According to strained cells' stresses (r²SCAN+rVV10), ordered AgAlTe1.5Se0.5 (space group C2, No. 5) has an input longitudinal modulus for the AMSET calculation of 75 GPa. At the strained cells' stresses (r²SCAN+rVV10) level, TaRe5Te8 (space group P1, No. 1) (temperature: 600, bands: hse06, carriers: holes, doping: 19) shows an input longitudinal modulus for the AMSET calculation of 91 GPa. According to strained cells' stresses (r²SCAN+rVV10), InSnAsSe (space group R3m) (temperature: 300, bands: hse06, carriers: electrons, doping: 19) has an input longitudinal modulus for the AMSET calculation of 45 GPa. According to strained cells' stresses (r²SCAN), YZrO3 (space group C2, No. 5) has an input longitudinal modulus for the AMSET calculation of 276 GPa. According to strained cells' stresses (r²SCAN+rVV10), Sb2Te3 (space group Pnma, No. 62) (temperature: 600, bands: hse06, carriers: electrons, doping: 19) has an input longitudinal modulus for the AMSET calculation of 36 GPa. At the strained cells' stresses (r²SCAN) level, Ag2MgGeTe4 (space group Pmn2_1, No. 31) (temperature: 900, bands: hse06, carriers: holes, doping: 19) shows an input longitudinal modulus for the AMSET calculation of 59 GPa. According to strained cells' stresses (r²SCAN+rVV10), Cd4BeTe5 (space group I-4) has an input longitudinal modulus for the AMSET calculation of 69 GPa.